Calculated properties

formula  symmetry  observed  theory  isochoric heat capacity C_V at T = 50 K [J/(mol K)]  isochoric heat capacity C_V at T = 100 K [J/(mol K)]  isochoric heat capacity C_V at T = 200 K [J/(mol K)]  isochoric heat capacity C_V at T = 298 K [J/(mol K)]  isochoric heat capacity C_V at T = 600 K [J/(mol K)]  isochoric heat capacity C_V at T = 1000 K [J/(mol K)]
Ni19Ge12  C2  -  r²SCAN  192  462  663  719  760  769
LaMg2H7  P41212  -  r²SCAN  17  44  79  113  188  223
C6H12MnN8O4  P-1  -  r2SCAN+rVV10  71  155  264  347  508  617
monoclinic ferric arsenate (FeAsO4)  -  FeAsO4 (phase not stated): heat capacity = 117.05 J/(mol K) (298 K)  r2SCAN+U  16.2  45.6  85.8  108.0  135.0  144.0
CuCrP2S6 (CCPS)  P21/c  -  r2SCAN+rVV10  44  106  179  210  238  245
GdAg2In  Fm-3m  -  r²SCAN  58.4  85.6  96.0  98.0  99.2  99.6
FeSn2(BO3)2  C2/m  -  r2SCAN+U+rVV10  42  90  153  188  239  260
sodium electro-sodalite (Na4Al3Si3O12)  -  -  r²SCAN  62  161  293  372  482  521